Formula & Space group & Theory & Cell volume V (Z = 1) [Å³] & Volume per atom [Å³] \\
\hline
orthorhombic Hf$_2$WTiSi$_4$ & Pmm2, no. 25 & hybrid DFT (HSE06) & 130.0 & 16.25 \\